Computed values

| compound | space group | theory | result |
|---|---|---|---|
| CuMoV<sub>2</sub> | Fm-3m, cubic | PBEsol | lowest optical phonon at the zone centre (negative if imaginary) 179.6 cm⁻¹ |
| CsRbSe | F-43m | PBEsol | lowest optical phonon at the zone centre (negative if imaginary) 66.87 cm⁻¹; mean electronic relative permittivity 3.540; long-wavelength refractive index (mean over directions) 1.881; birefringence (extraordinary less ordinary index) 0.000 |
| Li2KInCl6 | R-3 | PBEsol | lowest optical phonon at the zone centre (negative if imaginary) 67.20 cm⁻¹; mean electronic relative permittivity 2.706; long-wavelength refractive index (mean over directions) 1.645; birefringence (extraordinary less ordinary index) -0.128 |
| Al<sub>3</sub>Hf<sub>2</sub>Mo | R-3m, rhombohedral | PBEsol | lowest optical phonon at the zone centre (negative if imaginary) 113.7 cm⁻¹; resistivity from phonons at 300 K (in the basal plane) 71.37 μΩ cm; resistivity from phonons at 300 K (along c) 30.03 μΩ cm; electron-phonon coupling constant λ 0.498; electrons' mean free path at 300 K 3.274 nm |